{"compound": "Cd5Rh8Sn3", "space_group": "Pm-3m", "method": "r2SCAN meta-GGA", "magnetization M [μB per atom]": 0.00}